GGA-PBEsol run on SrZrO3 (space group No. 26) finished: median optical transition energy E_med = 8.018 eV
r²SCAN run on Ca3In2O6 (space group I4/mmm), at 6 GPa finished: median optical transition energy E_med = 8.143 eV
SOGGA11-X run on BeO (space group No. 136) finished: median optical transition energy E_med = 18.85 eV
GGA-PBEsol run on MgHf2O5 (space group No. 63) finished: median optical transition energy E_med = 9.041 eV
DFT-LDA run on LiCu3ZrTe4 (space group P-43m), +3.6% shear strain between [001] and [110] finished: median optical transition energy E_med = 3.656 eV
revM06 run on SrSbO3 (space group C2/m) finished: median optical transition energy E_med = 9.750 eV
rev-vdW-DF2 run on SO3 (space group P21/c) finished: median optical transition energy E_med = 10.13 eV